hexagonal LaPd6Sn4 in P-6m2 / DFT-r2SCAN / bare plasma frequency ω_pl 3.54 eV / rms band velocity at the Fermi level 4.37 ×10⁵ m/s / bulk resistivity × electron mean free path 18.9 ×10⁻¹⁶ Ω m² / min. plasma freq. 3.29 eV / plasma frequency along the direction where it is highest 3.98 eV / resistivity–mean free path product along the best axis 14.3 ×10⁻¹⁶ Ω m²
orthorhombic AlSi2Th2 in Immm / DFT-r2SCAN / bare plasma frequency ω_pl 4.17 eV / rms band velocity at the Fermi level 5.34 ×10⁵ m/s / bulk resistivity × electron mean free path 16.4 ×10⁻¹⁶ Ω m² / min. plasma freq. 3.70 eV / plasma frequency along the direction where it is highest 4.90 eV / resistivity–mean free path product along the best axis 13.5 ×10⁻¹⁶ Ω m²
SrSi23 in Pm-3n / DFT-r2SCAN / bare plasma frequency ω_pl 1.65 eV / rms band velocity at the Fermi level 2.93 ×10⁵ m/s / bulk resistivity × electron mean free path 57.2 ×10⁻¹⁶ Ω m²
orthorhombic Mo3Nb4Ti in Pmmm / DFT-r2SCAN / bare plasma frequency ω_pl 5.94 eV / rms band velocity at the Fermi level 4.93 ×10⁵ m/s / bulk resistivity × electron mean free path 7.61 ×10⁻¹⁶ Ω m² / min. plasma freq. 4.85 eV / plasma frequency along the direction where it is highest 6.98 eV / resistivity–mean free path product along the best axis 5.42 ×10⁻¹⁶ Ω m²
SrYPd2Al4 in Amm2 / DFT-r2SCAN / bare plasma frequency ω_pl 3.92 eV / rms band velocity at the Fermi level 4.96 ×10⁵ m/s / bulk resistivity × electron mean free path 17.2 ×10⁻¹⁶ Ω m² / min. plasma freq. 3.38 eV / plasma frequency along the direction where it is highest 4.69 eV / resistivity–mean free path product along the best axis 12.5 ×10⁻¹⁶ Ω m²
monoclinic GeNiZr in P2_1/m / DFT-r2SCAN / bare plasma frequency ω_pl 1.44 eV / rms band velocity at the Fermi level 2.09 ×10⁵ m/s / bulk resistivity × electron mean free path 53.1 ×10⁻¹⁶ Ω m² / min. plasma freq. 1.03 eV / plasma frequency along the direction where it is highest 1.94 eV / resistivity–mean free path product along the best axis 31.9 ×10⁻¹⁶ Ω m²
hexagonal B2Co13Y3 in P6/mmm / DFT-r2SCAN / bare plasma frequency ω_pl 3.06 eV / rms band velocity at the Fermi level 2.28 ×10⁵ m/s / bulk resistivity × electron mean free path 16.4 ×10⁻¹⁶ Ω m² / min. plasma freq. 3.00 eV / plasma frequency along the direction where it is highest 3.17 eV / resistivity–mean free path product along the best axis 14.2 ×10⁻¹⁶ Ω m²
orthorhombic BaBi2In2Sn in Pmc2_1 / r²SCAN+rVV10 / bare plasma frequency ω_pl 2.30 eV / rms band velocity at the Fermi level 4.25 ×10⁵ m/s / bulk resistivity × electron mean free path 42.3 ×10⁻¹⁶ Ω m² / min. plasma freq. 2.03 eV / plasma frequency along the direction where it is highest 2.64 eV / resistivity–mean free path product along the best axis 31.1 ×10⁻¹⁶ Ω m²